Formula	Space group	Case	Theory	Remark	Result
MoW2Nb	-	(010) thin film, roughly 9 angstroms thick, using the ordered phase's crystallographic axes, outermost molybdenum atoms replaced by tantalum	MGGAC	-	density of states within about 0.2 eV of the Fermi level 0.601 states/eV per atom
cubic RhFe4Nb	F-43m	moments aligned ↑↑↓↓	DFT-PBEsol	-	density of states within about 0.2 eV of the Fermi level 1.838 states/eV per atom; largest spin moment on one atom 1.284 μB; energy relative to the parallel start 134.5 meV per Fe atom
tetragonal GaZn2AuBa	I4mm	-	rev-vdW-DF2	-	density of states within about 0.2 eV of the Fermi level 0.539 states/eV per atom
tetragonal Ru2VMg	P4/mmm	-	DFT-r2SCAN	-	density of states within about 0.2 eV of the Fermi level 0.633 states/eV per atom; mean Fermi velocity 4.021 10⁵ m/s; Drude plasma energy (mean over directions) 5.102 eV; Drude plasma energy (in the basal plane) 5.703 eV; Drude plasma energy (along c) 3.610 eV; resistivity times mean free path, ρλ (mean over directions) 10.06 10⁻¹⁶ Ω m²
Pd2Co3Pt2Ni	I-4m2	-	DFT-PBEsol	-	density of states within about 0.2 eV of the Fermi level 1.175 states/eV per atom; spin polarisation near the Fermi level -65.08 %; largest spin moment on one atom 1.912 μB
alpha-PtTi	-	under uniaxial strain of +4.5% in the [001] direction	LAK	-	density of states within about 0.2 eV of the Fermi level 0.864 states/eV per atom; mean Fermi velocity 3.494 10⁵ m/s; energy relative to the unstrained cell 22.80 meV/atom; uniaxial stress, positive in tension 9.640 GPa
orthorhombic PbNb5	Cmmm	-	r²SCAN+SOC	-	density of states within about 0.2 eV of the Fermi level 0.787 states/eV per atom
tetragonal ReNb8	I4/mmm	pressurized to 16 GPa	WC	-	density of states within about 0.2 eV of the Fermi level 1.016 states/eV per atom
rhombohedral W5Mo2	R-3m	fixed Ta2W5 cell	DFT-PBEsol	-	density of states within about 0.2 eV of the Fermi level 0.519 states/eV per atom
trigonal CuBaSO6	P312	-	revTPSS	-	density of states within about 0.2 eV of the Fermi level 0.435 states/eV per atom; spin polarisation near the Fermi level 92.63 %; largest spin moment on one atom 0.392 μB
rhombohedral Sn3Si4C3	R3m	(0001) biaxial strain, ε = +3%	mBEEF	doubtful	density of states within about 0.2 eV of the Fermi level 0.064 states/eV per atom
AgCuPS4	I-4	-1.5% biaxial strain in the (001) plane	DFT-r2SCAN	-	density of states within about 0.2 eV of the Fermi level 0.703 states/eV per atom; energy relative to the unstrained cell 1.268 meV/atom; mean in-plane stress, positive in tension -0.522 GPa
hexagonal CuAuBa2As2	P-6m2	pressurized to 8 GPa	OFR2	-	density of states within about 0.2 eV of the Fermi level 0.086 states/eV per atom
tetragonal CoHfGe2	P4/nmm	-	DFT-r2SCAN	-	density of states within about 0.2 eV of the Fermi level 0.429 states/eV per atom; shear modulus (Hill average) 87.86 GPa; Young's modulus (Hill average) 219.1 GPa; elastic constant C11 246.7 GPa; elastic constant C12 97.14 GPa; elastic constant C13 103.8 GPa
tetragonal Al4RhIr3(100) surface	I4/mmm	6.3-Å-thick slab	DFT-PBEsol	-	density of states within about 0.2 eV of the Fermi level 0.513 states/eV per atom
Sc3ZrAs2	P-4m2	on the lattice of Sc3ZrSb2	HSEsol+SOC	-	density of states within about 0.2 eV of the Fermi level 0.568 states/eV per atom